Calculated properties

crystal & symmetry & system & theory & remark & result \\
\hline
TiFeRuSi & F4̄3m & H at an interstitial site & DFT-HSE06 & - & transition level ε(+/0) measured from the VBM 0.84 eV; transition level ε(+/0) measured down from the CBM 0.53 eV \\
Sr2PtAuIn4 & Amm2 & - & DFT-r2SCAN & - & real dielectric function ε1(633 nm) 0.15; imaginary dielectric function ε2(633 nm) 17 \\
Mg₆In₅Sn & Immm & - & DFT-r2SCAN & - & ρλ product along the least favorable axis 11.3 ×10⁻¹⁶ Ω m² \\
AuMgBi & F4̄3m & at 3 GPa & HSE03 & without LO-TO splitting & highest optical phonon frequency at Γ 182 cm⁻¹ \\
Sr₃SF₃ & R3̄ & - & DFT-r2SCAN & - & atomic volume 22.0 Å^3/atom \\
NbAu₂ & P6/mmm & - & DFT-r2SCAN & - & lattice vibrational free energy at 50 K 23 meV/atom; lattice vibrational free energy at 100 K 17 meV/atom; lattice vibrational free energy at 200 K -7 meV/atom; lattice vibrational free energy at 298 K -43 meV/atom; lattice vibrational free energy at 600 K -196 meV/atom; lattice vibrational free energy at 1000 K -460 meV/atom \\
BaBiSbO₆ & P3̄1c & K at the Ba position, in equilibrium with the phases into which the crystal would decompose & r2SCAN with HSE06 band edges & further charges may be stable & defect formation energy E^f for a mid-gap Fermi level 1.75 eV \\
InCrVCl6 & P312 & - & r2SCAN+U+rVV10 & - & net magnetic moment μ 0.67 μ_B/atom \\